{"formula": "rhombohedral Be9 Nb1 Ta2", "sg": "R-3m", "xc": "r2SCAN", "enthalpy of formation [eV/atom]": -0.27}
{"formula": "Ge9Si2C", "sg": "P3m1", "xc": "PBEsol+SOC", "remark": "doubtful: it includes the strain energy of another functional's geometry", "enthalpy of formation [eV/atom]": 0.26}
{"formula": "orthorhombic As2 Fr2 In1 Na1", "sg": "Ibam", "xc": "r2SCAN+rVV10", "enthalpy of formation [eV/atom]": -0.65}
{"formula": "Bi3GaO6", "sg": "Cmc21", "xc": "r2SCAN", "enthalpy of formation [eV/atom]": -1.43}